We ran r²SCAN on Ac2MgS4 (No. 70) and found that its unit-cell volume (Z = 8) is 1683 Å³ and its volume per atom is 30.06 Å³.
When Cu2GeO2 (No. 15) is calculated with HISS, the unit cell volume is 264.2 Å³ and the number of formula units Z is 4.
When AgNCO (Pm) is calculated with r2SCAN+D3(BJ), the unit cell volume is 108.4 Å³, the number of formula units Z is 2 and the volume per atom is 13.55 Å³.
When orthorhombic silicon disulfide is calculated with PBEsol+D3(BJ) (remark: doubtful: it relaxed to a cell whose proportions differ from the given one's by over 8%), the volume of the conventional unit cell is 263.3 Å³ and the number of formula units Z is 4.
When Sr2ScWS3O3 (Cm) is calculated with r²SCAN, the unit cell volume (Z = 2) is 358.0 Å³.
When Sc5Ge2 (No. 26) is calculated with r²SCAN, the unit cell volume is 611.0 Å³ and the number of atoms in the cell is 28.
We ran HSE06 on sodium aluminum hydride (NaAlH4) (No. 14) and found that its unit cell volume is 121.6 Å³, its number of formula units Z is 2 and its volume per atom is 10.13 Å³.
We ran optB86b-vdW on TaFe2 (P63/mmc) and found that its cell volume is 150.5 Å³ and its number of atoms in the cell is 12.
We ran PBEsol on ordered ZrGe0.5Si0.5O4 (No. 82) and found that its cell volume V is 242.5 Å³, its number of atoms in the cell is 24 and its volume per atom is 10.11 Å³.
When Rb2AcOsO6 (No. 225) is calculated with r²SCAN, the cell volume (40 atoms) is 661.2 Å³.
We ran HSE06 on LaIrPtSi2 (P4/nmm) and found that its cell volume (Z = 2) is 176.7 Å³ and its volume per atom is 17.67 Å³.
We ran r2SCAN+U on brownmillerite-type Ca2Cr2O5 and found that its unit cell volume is 440.6 Å³, its number of formula units Z is 4 and its volume per atom is 12.24 Å³.
We ran PET-OMat-S (machine-learned potential) on DyHf2Zr (No. 25) and found that its unit-cell volume (Z = 1) is 97.50 Å³.
When inverse perovskite Ca3PbO is calculated with PBEsol, the unit cell volume is 110.4 Å³ and the number of formula units Z is 1.
When KLaO2 (P63/mmc) is calculated with r²SCAN, the volume of the conventional unit cell is 143.5 Å³ and the number of formula units Z is 2.
When aluminum diboride (AlB2) (No. 191) is calculated with r²SCAN, the conventional cell volume is 25.31 Å³ and the number of atoms in the cell is 3.
We ran r²SCAN on Fe2IrZn (No. 123) and found that its unit cell volume is 51.96 Å³ and its number of formula units Z is 1.
We ran PBEsol on Hf3ZrSb4O2 (Amm2) and found that its unit cell volume is 639.9 Å³ and its number of formula units Z is 2.
We ran r²SCAN on Rb3Tl3GeO8 (No. 166) and found that its conventional cell volume (hexagonal axes) is 752.4 Å³ and its number of atoms in the cell is 45.
We ran r2SCAN+D3(BJ) on ordered BeBr1.5I0.25Cl0.25 (No. 1) and found that its volume of the conventional unit cell is 330.1 Å³, its number of atoms in the cell is 12 and its volume per atom is 27.51 Å³.
When MgZnSSe (No. 156) is calculated with PBE, the unit cell volume is 93.65 Å³ and the number of formula units Z is 1.
We ran B3PW91 on calcium silicon nitride (CaSiN2) (No. 122) and found that its volume of the unit cell is 193.0 Å³ and its number of formula units Z is 4.
When Ni2Pt5Cu2 (No. 12) is calculated with r²SCAN, the cell volume V (18 atoms) is 245.3 Å³.
When CaZn3Se4 (No. 6) is calculated with PET-OMat-S (machine-learned potential), the unit-cell volume is 211.5 Å³, the number of formula units Z is 1 and the volume per atom is 26.43 Å³.
When Li2SrSnTe2Se2 (No. 42) is calculated with PBEsol, the volume of the conventional unit cell (Z = 4) is 871.6 Å³ and the volume per atom is 27.24 Å³.
When Fe5RhPt2 (No. 156) is calculated with r²SCAN, the cell volume is 108.1 Å³ and the number of atoms in the cell is 8.
When Sc2BiSbO8 (No. 65) is calculated with LDA, the volume of the unit cell is 285.8 Å³ and the number of atoms in the cell is 24.
We ran PET-OMAD-S (machine-learned potential) on Zr2Nb2Ru (No. 160) and found that its volume of the unit cell (hexagonal axes) is 268.6 Å³ and its number of atoms in the cell is 15.
When thallium indium diselenide (TlInSe2) (No. 140) is calculated with HSE06+D3, the unit cell volume is 425.0 Å³ and the number of atoms in the cell is 16.
We ran r2SCAN+D3(BJ) on K2TiTeO6 (Fm-3m) and found that its unit cell volume (Z = 4) is 472.2 Å³.
When BiSF (P3m1) is calculated with rev-vdW-DF2, the cell volume is 61.35 Å³ and the number of atoms in the cell is 3.
We ran SG4 on rock-salt tin(II) telluride and found that its unit cell volume is 243.8 Å³ and its number of atoms in the cell is 8.